First-principles data

| formula | space group | case | functional | result |
|---|---|---|---|---|
| Ca2Ga2O5(010)/TlF(100) | - | - | r²SCAN+rVV10 with HSE06 band edges | valence-band offset (Ca2Ga2O5 minus TlF) -0.78 eV; conduction-band offset (Ca2Ga2O5 minus TlF) -0.27 eV |
| CaTi4(AsO4)6 | R-3 | at 300 K | r2SCAN | third-order anharmonic force in classically sampled thermal configurations as a percent of the harmonic force 15; 100 × τ_4ph⁻¹/τ_total⁻¹ for heat-carrying modes 19; percent of lattice heat conduction due to interband phonon tunneling 43 |